Simulation summary

Calculations on zinc-blende CdTe with G₀W₀@r²SCAN (with r²SCAN's spin-orbit coupling added) yield a theoretical minimum direct gap minus fundamental gap from G0W0 with spin-orbit coupling of 0.00 eV.